DFT results

Calculations on LuHO (F-43m) with r²SCAN yield a nearest-neighbour bond length d(Lu–H) of 2.23 Å and a nearest-neighbour bond length d(Lu–O) of 2.23 Å.

Calculations on MnO6Sr2Ti (P4/mmm) with r²SCAN+U (remark: without LO-TO splitting) yield a highest Γ-point phonon frequency of 788 cm-1.

Calculations on Al9CaCr2 (P6/mmm) with r²SCAN yield a volume of 16.7 Å3/atom.

With r²SCAN, we obtain for AgCrF7 (Pnma) a hole mass along the b-axis of 5.2 m_e and a hole eff. mass (c direction) of 8.8 m_e.

With r²SCAN+U shifted to the HSE06 gap, we obtain for Ba2La2MnO12W2 (R-3m) a n_o(589 nm) of 2.36 and a n_c(589 nm) of 2.23.

With r²SCAN+U+rVV10, we obtain for F2NiTe (R-3m) a per-atom electron population of the occupied Ni(3d) states of 8.1, a mean energy of the filled nickel 3d states measured from the Fermi level of -5.21 eV, a per-atom electron population of the occupied Te(5s) states of 1.9, a mean energy of the filled tellurium 5s states measured from the Fermi level of -11.01 eV, a per-atom electron population of the occupied Te(5p) states of 3.9 and a mean energy of the filled tellurium 5p states measured from the Fermi level of -2.52 eV.

Calculations on AlCFe2Pt (P4/mmm) with GGA-PBEsol yield an enthalpy of formation of -0.12 eV/atom.

With r²SCAN with spin–orbit coupling, we obtain for electron carriers in KLa2NbO6 (C2/m) a maximum power factor per unit relaxation time (PF/τ) at 300 K of 7.4 ×10¹⁰ W/(m K² s), a maximum power factor per unit relaxation time (PF/τ) at 600 K of 12 ×10¹⁰ W/(m K² s) and a maximum power factor per unit relaxation time (PF/τ) at 900 K of 14 ×10¹⁰ W/(m K² s).

Calculations on Cd5TeSe4 (Imm2) with r²SCAN+rVV10 yield a G of 14 GPa and a Young modulus of 39 GPa.

Calculations on Co3Si2 (R-3m) with HSE yield a computed E_g of 0.00 eV.

With r²SCAN with HSE06 band edges, we obtain for interstitial Mg in Mg3N4W (Pmn2_1) a zero-phonon line for hole capture in charge state +1 of 3.55 eV, an average vibrational quantum for hole capture by a center of charge +1 of 82 meV and a free-to-bound emission peak (radiative hole capture, initial q = +1) of 2.74 eV.

With r²SCAN, we obtain for Co2GePY (I4mm) a magnetic moment per atom of 0.28 μB per atom.

With HSE06 with spin–orbit coupling, we obtain for electron carriers in Se4SnSr3 (Pmm2) a maximum power factor per unit relaxation time (PF/τ) for Seebeck magnitudes ≥ 100 μV/K at 900 K of 14 ×10¹⁰ W/(m K² s).

Calculations on Al3Te3I (Pnma) with HSE yield a high-frequency relative permittivity of 5.96, a refractive index of 2.44, a birefringence Δn of 0.246, a below-gap reflectance of 0.175 and an electronic polarisability of 34.3 Å³ per formula unit.

Calculations on Ag3Au4Pd2 (C2/m) with r²SCAN yield a real dielectric function ε_1(633 nm) of -8.7 and an imaginary part of the relative permittivity at 633 nm of 13.

Calculations on Ca2O6OsZn (P2_1/c) with r²SCAN yield a density of electronic states at ε_F of 0.30 per eV per atom.

With r²SCAN, we obtain for Ca2Ir2Mg3 (C2/m) a stiffness coefficient c44 of 51.4 GPa, a stiffness coefficient c55 of 25.6 GPa, a stiffness coefficient c66 of 36.4 GPa, a stiffness coefficient c15 of -0.4 GPa, a stiffness coefficient c25 of 9.4 GPa and a stiffness coefficient c35 of 9.9 GPa.

With r²SCAN, we obtain for LaPt (Cmcm) a computed E_g of 0.00 eV. When LaPt (Cmcm) is measured, the band gap is 0 eV (a metal, no gap).

Calculations on electron carriers in O6SnTa2 (C2/c) with HSE06 with spin–orbit coupling yield a thermopower at 900 K for a doping level of 1e+18 cm⁻³ of -784 uV/K, a thermopower at 900 K for a doping level of 1e+19 cm⁻³ of -586 uV/K, a thermopower at 900 K for a doping level of 1e+20 cm⁻³ of -387 uV/K and a thermopower at 900 K for a doping level of 1e+21 cm⁻³ of -186 uV/K.

With r²SCAN and r²SCAN+rVV10, we obtain for Se4SiSr2 (Ama2) (remark: signs depend on the cell's orientation) an ionic contribution to the electro-optic coefficient r23 of -0.10 pm/V, an ionic contribution to the electro-optic coefficient r51 of -0.21 pm/V, an ionic contribution to the electro-optic coefficient r42 of -0.04 pm/V, an ionic contribution to the electro-optic coefficient r13 of -0.05 pm/V and an ionic contribution to the electro-optic coefficient r33 of 0.73 pm/V.

Calculations on Ag5PdTe6 (C2/m) with r²SCAN+rVV10 yield a DOS at E_F with SOC of 0.48 per eV per atom.

Calculations on Nd incorporated on the Ga sublattice in Al3GaN4 (P-43m) (Δμ at the growth limit of lowest defect ΔH_f) with r²SCAN with HSE06 band edges yield a formation energy in the +1 charge state with the Fermi level at the valence band maximum of 2.14 eV and a formation energy in the 0 charge state with the Fermi level at the valence band maximum of 3.00 eV.

Calculations on Ag2CaCl6Cs2 (C2/m) with HSE yield a computed E_g of 4.42 eV.

With r²SCAN, we obtain for CaO3Sr2 (Fddd) an enthalpy of formation of -3.03 eV/atom.